Computed values

Ga$_4$Mg$_6$Ba [P$\bar{6}$m2] was studied in r2SCAN, where its imaginary part of the interband dielectric function at 3 eV equals 14 and its imaginary part of the interband dielectric function at 5 eV equals 2.5. Within r2SCAN+D3(BJ), ordered GaSe$_{0.75}$S$_{0.25}$ [Cm] is found to have a min. S–1NN distance of 2.343 Å and a longest S–X distance (X = first-shell neighbor) of 2.359 Å. Cu$_2$RhTi [P4/nmm] was studied in MACE-MPA-0 (machine-learned potential), where its B$_0$ equals 152 GPa. Within PBEsol, TaAlPb$_2$O$_6$ [Fm$\bar{3}$m] (-3% biaxial strain in the (001) plane) is found to have a wavenumber of the lowest-lying optical phonon at the Brillouin zone centre (negative if imaginary) of -106.7 cm^-1. Within PBEsol, ordered Hf$_{0.5}$Ti$_{0.5}$O$_2$ [P$\bar{4}$2$_1$m] (-0.8% biaxial strain in the (001) plane) is found to have a calculated smallest direct gap of 2.442 eV. B2 CdSc [Pm$\bar{3}$m] was studied in r2SCAN, where its ΔE$_f$ equals -0.3 eV/atom. amorphous Si56H29N15 at 2.368 g/cm³ was studied in r2SCAN+rVV10 (remark: a learned potential made the glass), where its κ$_{min}$ (Cahill-Pohl, 300 K) equals 1.3 W/m-K, its high-T Cahill-Watson-Pohl minimum thermal conductivity equals 1.6 W/m-K, its longitudinal elastic wave speed equals 7.56 km s⁻¹ and its transverse sound velocity equals 4.16 km s⁻¹. AuPdNb$_6$ [Cmmm] was studied in r2SCAN, where its ΔE$_f$ equals -0.1 eV/atom.